DFT results

r²SCAN gives NaNbO3 (Fd-3m, cubic) a unit cell volume (Z = 16) of 1127 Å³ and a volume per atom of 14.09 Å³.
r2SCAN+D3(BJ) gives MgGeN2 (P3m1) a unit cell volume (4 atoms) of 47.32 Å³.
r2SCAN+rVV10 gives Mo4ZrSTe9 (Cm) a unit cell volume (Z = 2) of 779.1 Å³ and a volume per atom of 25.97 Å³.
r²SCAN predicts that SrRh3Be2 (P6/mmm, hexagonal) has a unit cell volume (6 atoms) of 88.32 Å³.
r²SCAN gives Cs2IrF6 (P-3m1, trigonal) a unit cell volume of 168.1 Å³ and a number of formula units Z of 1.
rev-vdW-DF2 gives zinc-blende SnC (F-43m) a unit cell volume of 134.0 Å³ and a number of formula units Z of 4.
r²SCAN predicts that WMo7N8 (P3m1, trigonal) has a unit cell volume of 160.9 Å³ and a number of formula units Z of 1.
PET-OMAD-S (machine-learned potential) predicts that NbRu5 (P-62m, hexagonal) has a unit cell volume of 83.72 Å³ and a number of atoms in the cell of 6.
GGA-PBE gives Rh2AlSi (Fm-3m) a unit cell volume (Z = 4) of 212.8 Å³.
PET-OMat-S (machine-learned potential) gives Ga7AlBi8 (P-4m2, tetragonal) a unit cell volume of 541.7 Å³ and a number of atoms in the cell of 16.
HSE gives BiHfTaO6 (Pna21, orthorhombic) a unit cell volume of 478.4 Å³ and a number of formula units Z of 4.
r2SCAN+rVV10 predicts that FrHgAmSe3 (Cmcm, orthorhombic) has a unit cell volume of 777.8 Å³ and a number of formula units Z of 4.